[r2SCAN meta-GGA] La2TeO6 [P21, monoclinic]: electron self-trapping energy = 1.20 eV, depth of the self-trapped electron's level = 2.80 eV, self-trapping energy of an electron on a metal or metalloid = 1.20 eV